Calculated properties

At the r2SCAN meta-GGA level, teepleite (Na2[B(OH)4]Cl) shows a phonon contribution to the entropy (T = 50 K) of 12 J/(mol K), a phonon contribution to the entropy (T = 100 K) of 52 J/(mol K), a phonon contribution to the entropy (T = 200 K) of 128 J/(mol K), a phonon contribution to the entropy (T = 298 K) of 191 J/(mol K), a phonon contribution to the entropy (T = 600 K) of 332 J/(mol K) and a phonon contribution to the entropy (T = 1000 K) of 457 J/(mol K).
At the self-consistent phonons (a learned potential corrected by r2SCAN+rVV10, on DFT's structure as the potential relaxed it when warm) level, Cd5SeS4 (space group R3m) shows a SCPH vibrational entropy S_vib at 300 K (r2SCAN-corrected potential) of 377 J/(mol K), a F_vib(300 K, SCPH, r2SCAN-corrected MLIP) of -34.9 meV per atom, a SCPH volume V at T = 300 K with an interatomic potential corrected to the r2SCAN level of 25.79 Å³/atom and a σ^A (300 K, SCPH, r²SCAN+rVV10-corrected ML potential) of 0.271.
According to PBEsol+DMFT, TaMoC2 (space group P2, #3) has an electronic specific-heat coefficient γ of 6.712 mJ/(mol K²).
According to r2SCAN meta-GGA, PdRhTeO6 (space group P-31c) has a hull distance of 53 meV per atom, a cohesive energy of 4.02 eV/atom, a density of states at the Fermi energy of 0.14 per eV per atom, a bare Sommerfeld coefficient of 2.97 mJ/(mol K²), a crystallographic density Dx of 7.06 g/cm^3 and a formation energy with SOC of -0.805 eV/atom.
At the r2SCAN meta-GGA level, tetragonal potassium tetrahydroborate (KBH4) shows a phonon contribution to the entropy (T = 50 K) of 7.8 J/(mol K), a phonon contribution to the entropy (T = 100 K) of 26.4 J/(mol K), a phonon contribution to the entropy (T = 200 K) of 60.6 J/(mol K), a phonon contribution to the entropy (T = 298 K) of 87.0 J/(mol K), a phonon contribution to the entropy (T = 600 K) of 145.8 J/(mol K) and a phonon contribution to the entropy (T = 1000 K) of 201.6 J/(mol K). Measurements on KBH4 (Fm-3m) find a standard entropy of 106.3 J/(mol K) (298 K).
At the r2SCAN+rVV10 level, NiSnSe4 (space group C2/m, #12) shows a hull distance of 62 meV per atom, a cohesive energy of 3.53 eV/atom, a density of states at the Fermi energy of 0.10 per eV per atom, a bare Sommerfeld coefficient of 1.44 mJ/(mol K²), a crystallographic density Dx of 6.20 g/cm^3 and a formation energy with SOC of -0.331 eV/atom.
At the a learned potential, harmonic, on a structure that the potential relaxed and DFT didn't level, Sc5Se2 (space group C2/c, #15) shows an upper-to-lower edge frequency ratio of the lowest phonon band gap (machine-learning potential, 1 if no gap) of 1, a zero-point vibrational energy (ZPVE) from a machine-learning interatomic potential of 31.8 meV per atom and a MLIP vibrational entropy S_vib at 298 K of 228.2 J/(mol K).
At the r2SCAN, harmonic level, L12 TiNi3 (space group Pm-3m) shows an ω_upper/ω_lower of the lowest phonon gap (r2SCAN, 1 if none) of 1, an E_ZPE (r2SCAN) of 39.4 meV per atom and a vibrational entropy S_vib at 298 K (r2SCAN) of 105.6 J/(mol K). Experiment gives TiNi3 (P63/mmc) a standard entropy of 104.6 J/(mol K) (298 K).
At the PBEsol+DMFT level, V6Nb (space group R-3, #148) shows an electronic specific-heat coefficient γ of 33.509 mJ/(mol K²).
At the r2SCAN+rVV10 level, MgCd4Se5 (space group R3m, #160) shows a CV at 50 K of 103 J/(mol K), a CV at 100 K of 177 J/(mol K), a CV at 200 K of 226 J/(mol K), a CV at 298 K of 238 J/(mol K), a CV at 600 K of 247 J/(mol K) and a CV at 1000 K of 248 J/(mol K).
According to r2SCAN meta-GGA, RhGe2 (space group I4/mcm, #140) has a hull distance of 123 meV per atom, a cohesive energy of 4.65 eV/atom, a density of states at the Fermi energy of 0.35 per eV per atom, a bare Sommerfeld coefficient of 2.49 mJ/(mol K²) and a crystallographic density Dx of 8.76 g/cm^3.
According to PBEsol+DMFT, MnAl6Ge2 (space group P-62m, #189) has an electronic specific-heat coefficient γ of 15.606 mJ/(mol K²).